DFT results

Zr6Rh5Ir [Immm, #71] by r2SCAN => distance to the convex hull 80 meV/atom, cohesive energy of the solid 6.52 eV atom⁻¹, DOS at the Fermi level 0.80 per eV per atom, bare linear specific-heat coefficient γb 22.4 mJ/(mol K²), theoretical density 9.79 g cm⁻³, ΔEf with SOC -0.814 eV atom⁻¹